Q: What does r2SCAN+U+rVV10 give for KSrTiBr6 (Cc, No. 9)?
A: The calculated Eg^dir is 1.71 eV.

Q: What does DFT (PBEsol) give for BaLaO6I (P312, No. 149) (constrained to the BaLuO6I lattice)?
A: The orientationally averaged effective hole mass (harmonic average) is 1.397 mₑ.